Simulation summary

When Zn2Ga2Bi (I4/mmm) is calculated with DFT-r2SCAN, the energy above hull (E$_{hull}$) is 137 meV per atom, the cohesive energy (E$_{coh}$) is 2.05 eV/atom, the DOS at the Fermi level is 0.33 per eV per atom, the Sommerfeld parameter γ from the bare DOS at E$_F$ is 3.85 mJ/(mol K²), the crystal density is 8.15 g/cm³ and the formation energy with SOC is 0.127 eV/atom.
We ran DFT-r2SCAN on YMg$_2$Cu$_4$ (I4/mmm, tetragonal) and found that its energy above hull (E$_{hull}$) is 55 meV per atom, its cohesive energy (E$_{coh}$) is 3.44 eV/atom, its DOS at the Fermi level is 0.52 per eV per atom, its Sommerfeld parameter γ from the bare DOS at E$_F$ is 8.54 mJ/(mol K²) and its crystal density is 5.70 g/cm³.
When Pd$_2$Ge$_3$ (Pnma, orthorhombic) is calculated with DFT-r2SCAN, the energy above hull (E$_{hull}$) is 78 meV per atom, the cohesive energy (E$_{coh}$) is 4.22 eV/atom, the DOS at the Fermi level is 0.19 per eV per atom, the Sommerfeld parameter γ from the bare DOS at E$_F$ is 2.25 mJ/(mol K²) and the crystal density is 8.30 g/cm³.
We ran DFT-r2SCAN on Ti$_6$Ni$_5$Ga (P$\bar{1}$, triclinic) and found that its energy above hull (E$_{hull}$) is 40 meV per atom, its cohesive energy (E$_{coh}$) is 4.91 eV/atom, its DOS at the Fermi level is 0.74 per eV per atom, its Sommerfeld parameter γ from the bare DOS at E$_F$ is 20.9 mJ/(mol K²) and its crystal density is 6.53 g/cm³.
When Fe7C3 (Pnma) is calculated with DFT-r2SCAN, the energy above hull (E$_{hull}$) is 189 meV per atom, the cohesive energy (E$_{coh}$) is 5.36 eV/atom, the DOS at the Fermi level is 0.46 per eV per atom, the Sommerfeld parameter γ from the bare DOS at E$_F$ is 10.8 mJ/(mol K²) and the crystal density is 7.78 g/cm³. In experiments on Fe7C3 (hexagonal, P63mc), the density is 7.61 g/cm³ (300 K).
When La3Y4Ag (P4/mmm) is calculated with DFT-r2SCAN, the energy above hull (E$_{hull}$) is 19 meV per atom, the cohesive energy (E$_{coh}$) is 3.96 eV/atom, the DOS at the Fermi level is 0.75 per eV per atom, the Sommerfeld parameter γ from the bare DOS at E$_F$ is 14.08 mJ/(mol K²) and the crystal density is 5.61 g/cm³.
When Sr$_2$Ga$_2$Sn$_3$ (Cmcm, orthorhombic) is calculated with DFT-r2SCAN, the energy above hull (E$_{hull}$) is 116 meV per atom, the cohesive energy (E$_{coh}$) is 3.16 eV/atom, the DOS at the Fermi level is 0.43 per eV per atom, the Sommerfeld parameter γ from the bare DOS at E$_F$ is 7.07 mJ/(mol K²), the crystal density is 5.57 g/cm³ and the formation energy with SOC is -0.444 eV/atom.
When Ba$_5$Ga$_5$Sn (P$\bar{6}$m2, hexagonal) is calculated with DFT-r2SCAN, the energy above hull (E$_{hull}$) is 10 meV per atom, the cohesive energy (E$_{coh}$) is 3.12 eV/atom, the DOS at the Fermi level is 0.45 per eV per atom, the Sommerfeld parameter γ from the bare DOS at E$_F$ is 11.8 mJ/(mol K²), the crystal density is 5.55 g/cm³ and the formation energy with SOC is -0.605 eV/atom.
When Pd5PtCu2 (Pbam) is calculated with DFT-r2SCAN, the energy above hull (E$_{hull}$) is 2 meV per atom, the cohesive energy (E$_{coh}$) is 4.33 eV/atom, the DOS at the Fermi level is 1.01 per eV per atom, the Sommerfeld parameter γ from the bare DOS at E$_F$ is 19.12 mJ/(mol K²), the crystal density is 12.52 g/cm³ and the formation energy with SOC is -0.078 eV/atom.
We ran DFT-r2SCAN on LaCoIr$_2$Al$_4$ (R$\bar{3}$m, rhombohedral) and found that its energy above hull (E$_{hull}$) is 53 meV per atom, its cohesive energy (E$_{coh}$) is 5.45 eV/atom, its DOS at the Fermi level is 0.36 per eV per atom, its Sommerfeld parameter γ from the bare DOS at E$_F$ is 6.80 mJ/(mol K²), its crystal density is 8.47 g/cm³ and its formation energy with SOC is -0.783 eV/atom.
When Lu$_7$Pd$_2$Te$_2$ (Imm2, orthorhombic) is calculated with DFT-r2SCAN, the energy above hull (E$_{hull}$) is 0.0 meV per atom, the cohesive energy (E$_{coh}$) is 4.79 eV/atom, the DOS at the Fermi level is 0.77 per eV per atom, the Sommerfeld parameter γ from the bare DOS at E$_F$ is 19.8 mJ/(mol K²), the crystal density is 10.05 g/cm³ and the formation energy with SOC is -0.877 eV/atom.
We ran DFT-r2SCAN on LaPdGe$_2$Si (I4mm, tetragonal) and found that its energy above hull (E$_{hull}$) is 23 meV per atom, its cohesive energy (E$_{coh}$) is 4.80 eV/atom, its DOS at the Fermi level is 0.24 per eV per atom, its Sommerfeld parameter γ from the bare DOS at E$_F$ is 2.80 mJ/(mol K²) and its crystal density is 7.10 g/cm³.
When Pt4GaSi3 (Pm) is calculated with DFT-r2SCAN, the energy above hull (E$_{hull}$) is 0.0 meV per atom, the cohesive energy (E$_{coh}$) is 5.68 eV/atom, the DOS at the Fermi level is 0.20 per eV per atom, the Sommerfeld parameter γ from the bare DOS at E$_F$ is 3.84 mJ/(mol K²), the crystal density is 12.74 g/cm³ and the formation energy with SOC is -0.711 eV/atom.
We ran DFT-r2SCAN on WPt$_2$Ge$_3$ (Pmc2$_1$, orthorhombic) and found that its energy above hull (E$_{hull}$) is 77 meV per atom, its cohesive energy (E$_{coh}$) is 5.42 eV/atom, its DOS at the Fermi level is 0.20 per eV per atom, its Sommerfeld parameter γ from the bare DOS at E$_F$ is 2.76 mJ/(mol K²), its crystal density is 13.75 g/cm³ and its formation energy with SOC is -0.231 eV/atom.
When LaYCo (P2$_1$/m, monoclinic) is calculated with DFT-r2SCAN, the energy above hull (E$_{hull}$) is 90 meV per atom, the cohesive energy (E$_{coh}$) is 4.25 eV/atom, the DOS at the Fermi level is 1.07 per eV per atom, the Sommerfeld parameter γ from the bare DOS at E$_F$ is 7.53 mJ/(mol K²) and the crystal density is 5.98 g/cm³.
We ran DFT-r2SCAN on Ba8PtP2 (C2/m) and found that its energy above hull (E$_{hull}$) is 69 meV per atom, its cohesive energy (E$_{coh}$) is 3.32 eV/atom, its DOS at the Fermi level is 0.47 per eV per atom, its Sommerfeld parameter γ from the bare DOS at E$_F$ is 12.1 mJ/(mol K²), its crystal density is 4.34 g/cm³ and its formation energy with SOC is -0.695 eV/atom.